DFT results

GGA-PBEsol gives SeSnTeZn (Pm, No. 6) a unit cell volume of 112.4 Å³ and a number of formula units Z of 1.
r²SCAN predicts that Ge<sub>2</sub>Mn<sub>2</sub>Th (I4/mmm, No. 139) has a unit cell volume of 188.6 Å³, a number of atoms in the cell of 10 and a volume per atom of 18.86 Å³.
PET-OMat-S (machine-learned potential) gives C<sub>2</sub>N<sub>2</sub>Se<sub>2</sub>Sr (C2/c, No. 15) a unit cell volume of 606.8 Å³ and a number of formula units Z of 4.
r²SCAN predicts that Al<sub>2</sub>Mn (P6/mmm, No. 191) (remark: not the ground state) has a unit cell volume (3 atoms) of 45.18 Å³ and a volume per atom of 15.06 Å³.
GGA-PBEsol gives CdHg<sub>3</sub>S<sub>3</sub>Se (R3m, No. 160) a unit cell volume (hexagonal axes) of 501.4 Å³ and a number of atoms in the cell of 24.
r²SCAN predicts that CaMg<sub>3</sub>Te<sub>4</sub> (P-43m, No. 215) has a unit cell volume of 290.1 Å³ and a number of atoms in the cell of 8.
GGA-PBEsol gives Heusler GaNbRu<sub>2</sub> (Fm-3m, No. 225) a unit cell volume of 230.0 Å³ and a number of atoms in the cell of 16.
PW91 gives yavapaiite-type BaMoO<sub>8</sub>P<sub>2</sub> a unit cell volume (24 atoms) of 348.1 Å³.
AM05 gives IrTi<sub>5</sub> (P4/mmm, No. 123) a unit cell volume of 95.12 Å³ and a number of formula units Z of 1.
r²SCAN gives Ca<sub>2</sub>SrTe<sub>4</sub>Y (P2/m, No. 10) a unit cell volume of 260.3 Å³ and a number of atoms in the cell of 8.
r²SCAN predicts that LaSnO (P4/nmm) has a unit cell volume (Z = 2) of 140.6 Å³ and a volume per atom of 23.43 Å³.
Stillinger-Weber (force field) gives CdHg<sub>4</sub>Se<sub>6</sub>Zn (Cm, No. 8) a unit cell volume of 650.6 Å³ and a number of atoms in the cell of 24.
GGA-PBE gives Cl<sub>6</sub>FeK<sub>2</sub> (Fm-3m, No. 225) a unit cell volume of 961.6 Å³ and a number of atoms in the cell of 36.
GGA-PBEsol predicts that GaIn<sub>2</sub>O<sub>6</sub>Sc (R3, No. 146) has a unit cell volume (hexagonal axes) of 350.9 Å³ and a number of formula units Z of 3.
PET-MAD-S 1.6+D3(BJ) (machine-learned potential) predicts that zinc-blende HgSe (F-43m, No. 216) has a unit cell volume of 234.3 Å³ and a number of atoms in the cell of 8.
LDA gives Al<sub>2</sub>AsGa<sub>2</sub>Sb<sub>3</sub> (R3m, No. 160) a unit cell volume (hexagonal axes) of 640.6 Å³, a number of formula units Z of 3 and a volume per atom of 26.69 Å³.